Calculated properties

At the DFT-LDA level, NbTe2 (P63/mmc, hexagonal) (+1% (0001) biaxial strain) shows a D(E) averaged from about 0.4 eV below to about 0.4 eV above EF of 0.674 states/eV per atom. At the GGA-PBEsol level, a Mn-on-Cu substitution in MoCuAl4 (P4/mmm, tetragonal) (1 out of 4) shows a D(E) averaged from about 0.4 eV below to about 0.4 eV above EF of 0.598 states/eV per atom, a spin polarization ratio near the Fermi energy of -12.01 %, a net magnetic moment of the simulation cell (spin only) of 3.105 μB and a largest local spin magnetic moment μ_spin of 2.226 μB. According to r2SCAN+SOC, CaMgNb2B8 (Immm, orthorhombic) has a D(E) averaged from about 0.4 eV below to about 0.4 eV above EF of 0.203 states/eV per atom. At the r2SCAN meta-GGA level, HfTa2VO8 (C222) (at 6 GPa) shows a D(E) averaged from about 0.4 eV below to about 0.4 eV above EF of 0.274 states/eV per atom, a spin polarization ratio near the Fermi energy of 81.75 % and a largest local spin magnetic moment μ_spin of 2.353 μB. At the rVV10 level, TaSn3S5Se3 (Pm, monoclinic) shows a D(E) averaged from about 0.4 eV below to about 0.4 eV above EF of 0.204 states/eV per atom. At the GGA-PBEsol level, La2MnAuN (P4/mmm, tetragonal) shows a D(E) averaged from about 0.4 eV below to about 0.4 eV above EF of 0.768 states/eV per atom, a spin polarization ratio near the Fermi energy of -25.97 % and a largest local spin magnetic moment μ_spin of 0.727 μB. According to r2SCAN meta-GGA, MgRh4Al3 (P4/mmm, tetragonal) has a D(E) averaged from about 0.4 eV below to about 0.4 eV above EF of 0.182 states/eV per atom. At the r2SCAN+rVV10 level, a Ni-on-Fe substitution in Fe3Ge (Pm-3m, cubic) (1 out of 24) shows a D(E) averaged from about 0.4 eV below to about 0.4 eV above EF of 0.484 states/eV per atom, a spin polarization ratio near the Fermi energy of -10.39 %, a net magnetic moment of the simulation cell (spin only) of 60.51 μB and a largest local spin magnetic moment μ_spin of 2.767 μB.